DFT results

compound & symmetry & functional & unit-cell volume (8 atoms) [Å³] \\
\hline
Sc2PSe & Pmmn & optB86b-vdW & 154.8 \\